{"formula": "trigonal Pt7Ni2", "sg": "P-31m", "case": "(0001)-oriented surface, terminated by 3 Pt over Ni2Pt", "xc": "r2SCAN", "tensile surface stress averaged over directions [N/m]": 3.0}